Simulation summary

MnSiO4 (I4_1md) by HSE06 hybrid DFT => Young's modulus in HSE06 442 GPa, shear modulus in HSE06 178 GPa, bulk modulus 283 GPa